Computed values

compound & space group & case & lab value & theory & remark & result \\
\hline
MgZn₂BeO₄ & I4̄2m, tetragonal & - & - & r2SCAN & - & phonon free energy at 50 K 76 meV/atom; phonon free energy at 100 K 75 meV/atom; phonon free energy at 200 K 68 meV/atom; phonon free energy at 298 K 54 meV/atom; phonon free energy at 600 K -21 meV/atom; phonon free energy at 1000 K -175 meV/atom \\
CaSi–AlGaAs₂(110) interface & - & - & - & r2SCAN with HSE06 band edges & this method failed a lab check: a barrier's change between two contacts on one III–V crystal; this method failed a lab check: a barrier's change between two nitrides or other such compounds on Si or Ge & Schottky barrier to the conduction band 0.38 eV; Schottky barrier to the valence band 1.36 eV \\
LaPdAs & P6₃/mmc, hexagonal & holes & - & HSE06+SOC & - & peak τ-scaled power factor σS²/τ at 600 K 5.9 ×10¹⁰ W/(m K² s); peak τ-scaled power factor σS²/τ at 900 K 11 ×10¹⁰ W/(m K² s) \\
Mn4Nb2O9 & P-3c1 & - & ordered moment 5 μB (ordered corundum, for Mn) & BLYP & - & spin contribution to the Mn magnetic moment 4.00 μB \\
Co₂Pd₂AsP & P4mm, tetragonal & - & - & r2SCAN & - & real part of the dielectric function at 633 nm 4.6; dielectric loss factor ε″ at 633 nm wavelength 17 \\
Y₅Ru₂Zn & I4/mcm, tetragonal & - & - & r2SCAN & - & formation energy relative to the convex hull 34 meV/atom; atomization energy per atom 4.65 eV per atom; volumetric mass density 6.06 g/cm3 \\
Mg3NiSi3 & C2/m & - & - & r2SCAN & - & net spin moment 0.0 μB per atom \\
Gd₃GaO₆ & Cmc2₁, orthorhombic & - & - & r2SCAN & - & volumetric mass density 7.64 g/cm3; decomposition energy (negative if stable) -9 meV/atom; atomization energy per atom 6.54 eV per atom \\
Sc₄As₃Te & P6₃/mmc, hexagonal & - & - & r2SCAN & - & D(EF) 0.23 per eV per atom \\
Ba2Ni(BO3)2 & R-3m & - & - & r2SCAN+U & - & effective mass of electrons 3.00 mₑ \\
YbPdGa₂ & Cmcm, orthorhombic & - & - & r2SCAN & - & stiffness coefficient c11 160 GPa; stiffness coefficient c12 66.6 GPa; stiffness coefficient c13 82.0 GPa; stiffness coefficient c22 135 GPa; stiffness coefficient c23 58.7 GPa; stiffness coefficient c33 117 GPa \\
platinum contact on GaAs, Pt(001)/GaAs(001), with selenium on the arsenic site at the interface & - & areal density 1.56 × 10¹⁴ cm⁻² & - & HSE06 & a lone dopant may differ; an idealized interface; the same calculation in r2SCAN failed its lab check on Si and Ge & n-type Schottky barrier height 0.87 eV; Schottky barrier height to p-type material, φBp 0.48 eV \\
ZrTi₂H₄ & Fd3̄m, cubic & - & - & PBEsol & - & volumetric mass density 4.84 g/cm3; decomposition energy (negative if stable) -22 meV/atom; total DOS at the Fermi energy 0.09 per eV per atom \\
Sc₂Al & P6₃/mmc, hexagonal & - & - & r2SCAN+D3 & - & spin contribution to the Sc magnetic moment 0.31 μB \\
bilayer with PbI₂ on top of SnS & - & - & - & r2SCAN+rVV10 with HSE06 band edges & this method failed a lab check: barrier for holes & valence-band offset (SnS minus PbI₂) 1.714 eV \\
amorphous Sn₂₃.₉In₁₁.₃O₆₄.₈ & - & - & - & r2SCAN+rVV10 & a learned potential made the glass & optical dielectric constant 4.38; total static dielectric constant 16.1 \\